r2SCAN+rVV10 shifted to the HSE06 gap gives Hg(SeH)Br [Cm] a refractive index in the long-wavelength limit of 2.32, an optical dielectric constant of 5.39, an index of refraction at 589 nm of 2.64, an optical anisotropy Δn in the long-wavelength limit of 0.368, a birefringence at 589 nm of 0.859 and a direct absorption onset at α = 1 μm⁻¹ of 2.17 eV. r2SCAN+rVV10 with HSE06 band edges predicts that the Fm-3m Pt(100)/P4/nmm PrOBr(001) contact, lattice match 2 (remark: this method failed a lab check: a barrier's change between two metals on one substrate; 4f levels left out) has a barrier height Φ_Bn of 2.27 eV and a barrier height Φ_Bp of 3.11 eV. r²SCAN gives PaCo₂Zn [P6₃/mmc] a bulk elastic modulus of 97 GPa. r²SCAN predicts that amorphous Mg39Al35Si26 oxide (remark: a learned potential made the glass) has an ε_s of 7.597. r2SCAN+SOC gives C₆H₁₆O₄SSn [P-1] a band gap E_g including spin-orbit coupling (r2SCAN) of 5.20 eV. r²SCAN gives SrPdCuZn [R3m] an ε′(633 nm) of -6.3 and a dielectric loss factor ε″ at 633 nm wavelength of 4.9. r²SCAN predicts that MgBe₃O₄ [P-43m] (temperature: 300, grain: 20) has a highest principal lattice thermal conductivity (LTC) at room temperature from an r2SCAN phonon BTE calculation of 48.37 W/(m K), an isotope-pure κ_ph at room temperature, averaged over directions (BTE, r2SCAN) of 49.53 W/(m K), a proportion of heat-carrying phonon scattering due to four-phonon interactions in an r2SCAN BTE calculation at room temperature of 3.1 %, a phonon mean free path at 50% cumulative lattice thermal conductivity at room temperature (BTE, r2SCAN) of 50.6 nm, a r2SCAN phonon thermal conductivity in the a direction at room temperature from Boltzmann transport theory of 48.37 W/(m K) and a lattice contribution to the thermal conductivity along b at room temperature (Boltzmann transport, r2SCAN meta-GGA) of 48.37 W/(m K). r²SCAN predicts that SrLaPd₂P₂ [P-3m1] has a ratio of absorption cross-section to particle volume for a small sphere suspended in water at wavelengths of 400 to 700 nm of 18 μm²/μm³ and a ratio of absorption cross-section to particle volume for a small sphere suspended in water at wavelengths of 700 to 1350 nm of 8.2 μm²/μm³.